Q: What does r²SCAN give for monoclinic SrNiN₃ [#12]?
A: The 3d-projected electron count per Ni site in the occupied bands is 8.4, the centre of gravity of the occupied Ni 3d states with respect to the top of the valence band is -2.79 eV, the 2p-projected electron count per N site in the occupied bands is 3.5 and the centre of gravity of the occupied N 2p states with respect to the top of the valence band is -5.44 eV.

Q: What does r2SCAN+rVV10 give for HgSnPo [P4/nmm]?
A: The zz component of the Sn electric-field-gradient tensor in its principal axis system is -7.96 ×10²¹ V/m², the EFG asymmetry (Sn) is 0.00, the zz component of the Po electric-field-gradient tensor in its principal axis system is -3.33 ×10²¹ V/m² and the EFG asymmetry (Po) is 0.00.

Q: What does HSE06 give for orthorhombic Au₂CuAl [#65]?
A: The N(E) within ~0.2 eV of E_F is 0.217 states/eV per atom and the average electron speed at the Fermi level is 13.92 10⁵ m/s.

Q: What does r²SCAN give for MgIn3Sn3 [R-3]?
A: The N_5s(E_F) of In in states/(eV·In atom) is 0.15, the N_5p(E_F) of In in states/(eV·In atom) is 0.31, the N_5s(E_F) of Sn in states/(eV·Sn atom) is 0.089 and the N_5p(E_F) of Sn in states/(eV·Sn atom) is 0.48.